Simulation summary

| Compound | Space group | Functional | Result |
|---|---|---|---|
| trigonal PbBrI | No. 156 | DFT-LDA | conventional cell volume (3 atoms) 107.2 Å³; volume per atom 35.72 Å³ |
| rhombohedral Zn<sub>7</sub>Ti<sub>3</sub>Sc<sub>3</sub> | No. 160 | MACE-MPA-0 (machine-learned potential) | unit cell volume (hexagonal axes) 656.7 Å³; number of formula units Z 3 |
| Sr3Al2Sn2 | Immm | PET-OMat-S (machine-learned potential) | unit-cell volume 449.8 Å³; number of atoms in the cell 14 |
| tetragonal AlAg<sub>2</sub>BaSe<sub>4</sub> | No. 121 | PET-OMAD-S (machine-learned potential) | cell volume V 401.6 Å³; number of atoms in the cell 16 |
| orthorhombic VRbO<sub>2</sub> | No. 19 | r2SCAN+U | unit cell volume (Z = 4) 272.2 Å³ |
| Cd4ZnO5 | R3m | PBEsol+D3 | volume of the conventional unit cell (hexagonal axes) 448.1 Å³; number of formula units Z 3; volume per atom 14.94 Å³ |
| orthorhombic Al<sub>6</sub>Cu<sub>6</sub>La | No. 71 | DFT (r2SCAN) | unit cell volume (Z = 2) 385.3 Å³; volume per atom 14.82 Å³ |
| MnRh | Pm-3m | PET-OMat-S (machine-learned potential) | cell volume V (2 atoms) 27.80 Å³ |
| orthorhombic Zn<sub>3</sub>AuNi<sub>2</sub>ZrHf<sub>2</sub> | No. 38 | DFT (r2SCAN) | unit-cell volume (18 atoms) 289.4 Å³; volume per atom 16.08 Å³ |
| orthorhombic C<sub>5</sub>H<sub>5</sub>Br<sub>2</sub>N<sub>3</sub> | No. 60 | r2SCAN+rVV10 | conventional cell volume (Z = 4) 693.0 Å³ |
| orthorhombic NbTaHfC<sub>3</sub> | No. 44 | DFT (PBEsol) | unit cell volume 136.1 Å³; number of atoms in the cell 12; volume per atom 11.34 Å³ |
| trigonal Al<sub>3</sub>InN<sub>3</sub>P | No. 156 | hybrid DFT (HSE06) | volume of the unit cell (8 atoms) 110.7 Å³; volume per atom 13.84 Å³ |
| monoclinic AuPd<sub>4</sub>Ba<sub>7</sub> | No. 8 | DFT (r2SCAN) | volume of the unit cell (Z = 2) 902.2 Å³ |
| Co3Ni3Sn4Te2S2 | Cm | DFT (r2SCAN) | cell volume V 483.8 Å³; number of atoms in the cell 28 |
| orthorhombic HgLi<sub>2</sub>Br<sub>4</sub> | No. 39 | DFT (PBEsol) | unit-cell volume 793.2 Å³; number of atoms in the cell 28 |
| rhombohedral BaCsN<sub>3</sub>O<sub>6</sub> | No. 146 | r2SCAN-L | cell volume (hexagonal axes, 33 atoms) 611.3 Å³; volume per atom 18.53 Å³ |